First-principles data

Calculations on GaAlO3 (Cm) with PBE yield a unit cell volume (20 atoms) of 207.1 Å³.
With PBE, we obtain for Pr7Co2Ga3 (Cm, #8) a conventional cell volume of 1250 Å³ and a number of formula units Z of 4.
Calculations on Al4Sb3P (P-43m, #215) with PBEsol yield a unit cell volume of 214.8 Å³, a number of formula units Z of 1 and a volume per atom of 26.85 Å³.
Calculations on orthorhombic SiP with B3LYP (remark: it relaxed far from the starting structure) yield a unit cell volume (Z = 24) of 1762 Å³.
With r2SCAN, we obtain for cubic pyrochlore Ca2Ta2O7 a conventional cell volume (Z = 8) of 1142 Å³.
With PBE, we obtain for GeSi2N4 (Pm, #6) a cell volume (Z = 2) of 158.2 Å³.
With r²SCAN+rVV10, we obtain for TiSn2O4 (P42/mbc, #135) a cell volume (Z = 4) of 424.5 Å³ and a volume per atom of 15.16 Å³.
Calculations on Hf2NiIr4Pt (P4/mmm, #123) with r2SCAN yield a unit cell volume of 120.2 Å³ and a number of atoms in the cell of 8.
With PBEsol, we obtain for Sr6SnSiO2 (Fm-3m, #225) a cell volume V of 1024 Å³, a number of formula units Z of 4 and a volume per atom of 25.60 Å³.
With PET-OMat-S (machine-learned potential), we obtain for GdInS2 (R-3m, #166) a volume of the conventional unit cell (hexagonal axes, 12 atoms) of 319.1 Å³ and a volume per atom of 26.59 Å³.
Calculations on SnSiO4 (Cmmm, #65) with PBE yield a volume of the conventional unit cell of 122.6 Å³ and a number of atoms in the cell of 12.
Calculations on NaY11C6 (P3m1, #156) with r2SCAN yield a unit cell volume (Z = 1) of 421.0 Å³ and a volume per atom of 23.39 Å³.
With SevenNet-0+D3(BJ) (machine-learned potential), we obtain for K2ClBr (Cm, #8) a cell volume V of 1051 Å³, a number of formula units Z of 8 and a volume per atom of 32.84 Å³.
Calculations on CdO (P42/mnm, #136) with PET-MAD-S 1.6 (machine-learned potential) yield a volume of the unit cell of 135.4 Å³ and a number of atoms in the cell of 8.
With PBEsol, we obtain for Bi3AlO6 (R3) a conventional cell volume (hexagonal axes, 30 atoms) of 419.5 Å³.
Calculations on Ba (Cmcm, #63) with PBEsol yield a cell volume (4 atoms) of 232.8 Å³ and a volume per atom of 58.21 Å³.